First-principles data

When Ba3SiN3 [Cmce, No. 64] is calculated with r²SCAN+rVV10, the density of states at the Fermi level is 0.17 per eV per atom.